Calculated properties

- PrAcN2 [P63mc]: r²SCAN (remark: 4f moments left out) magnetic moment per formula unit 0.00 μB
- Ba2OsC2 [I4/mmm]: r²SCAN total magnetic moment 0.00 μB/formula unit
- LiCr3O8 [Pnnm]: r2SCAN+rVV10 (remark: not the ground state) magnetic moment 3.0 μB/formula unit
- NaAc2FeSe6 [Fm-3m]: r2SCAN+rVV10 (remark: another spin order may be lower) net moment 3.16 μB/formula unit
- CuZn15Hf16O48 [P1]: r²SCAN (remark: the magnetic order is undecided) total spin moment 1.00 μB per formula unit
- thallium cadmium fluoride [Pm-3m]: HSE net magnetic moment 0.00 μB per formula unit
- Cs2PdICl5 [I4mm]: r²SCAN magnetic moment 0.00 μB/formula unit
- SrTiO2 [Cmcm]: r2SCAN+U total magnetic moment 0.00 μB/formula unit
- V5O4 [C2/m]: r²SCAN magnetic moment per formula unit 0.00 μB
- Sc3InAl [Cmcm]: r²SCAN net moment per formula unit 0.1 μB
- MnNBr [P-6m2]: LDA (remark: not the ground state) net moment 3.75 μB/formula unit
- FeCo2Pd [P2/m]: GGA-PBE (remark: another spin order may be lower) magnetic moment 6.45 μB per formula unit
- Sc6PtAs2 [P-62m]: r²SCAN net magnetic moment 4.64 μB per formula unit
- NiPdO2 [R-3m]: r²SCAN (remark: the magnetic order is undecided) total spin moment 1.05 μB/formula unit
- ScRe3OsSi2 [P2/m]: r²SCAN net moment per formula unit 0.00 μB
- V2CuSn [C2/m]: r²SCAN net moment m per formula unit 0.1 μB
- Y3Pt [Pnma]: r²SCAN net moment 0.57 μB/formula unit
- Bi2Sc2In2S9 [P21/m]: r2SCAN+rVV10 magnetic moment 0.00 μB/formula unit
- Pt2GeBi3 [P21]: r²SCAN total magnetic moment per formula unit 0.00 μB
- Sc6Ta3N7 [R-3m]: r²SCAN magnetic moment 0.00 μB/formula unit
- NiPt [Fd-3m]: r²SCAN net magnetic moment 1.07 μB per formula unit
- MnCu2Ga [Fm-3m]: PBEsol+SOC total spin moment 3.49 μB/formula unit
- Ru2VGe [Fm-3m]: r2SCAN+rVV10 total spin moment per formula unit 1.0 μB
- perovskite sodium uranate(V): r²SCAN total magnetic moment 0.00 μB per formula unit